Calculated properties

trigonal GeBi4Te7 (P-3m1, no. 164) by rVV10 => unit-cell volume (12 atoms) 417.4 Å³, volume per atom 34.78 Å³
cubic SrZrO3 (Pm-3m) by r2SCAN meta-GGA => unit-cell volume 71.35 Å³, number of atoms in the cell 5, volume per atom 14.27 Å³
monoclinic GaAlS3 (Cm, no. 8) by DFT (PBEsol) => unit-cell volume 378.4 Å³, number of formula units Z 4, volume per atom 18.92 Å³
monoclinic Mg2Zn3S4O (C2, no. 5) by r2SCAN+D3(BJ)-ATM => unit-cell volume 366.5 Å³, number of formula units Z 2
orthorhombic MoGeSi (Pmn21, no. 31) by PET-OMat-S (machine-learned potential) => unit-cell volume (12 atoms) 181.9 Å³
tetragonal Na2MgSbH (P4/mmm, no. 123) by DFT-LDA => unit-cell volume 91.65 Å³, number of atoms in the cell 5
NiCu10Al3 (P3m1) by PET-OMat-S (machine-learned potential) => unit-cell volume 174.4 Å³, number of atoms in the cell 14
cubic MnCo3Se4 (P-43m, no. 215) by DFT-LDA (remark: doubtful) => unit-cell volume (8 atoms) 137.9 Å³